DFT results

DFT-LDA predicts that ZrTi3Ge2 [I4mm] has a unit cell volume of 196.0 Å³ and a number of formula units Z of 2.
WC predicts that MgZnGeSe4 [I-4] has a unit cell volume of 340.1 Å³, a number of formula units Z of 2 and a volume per atom of 24.29 Å³.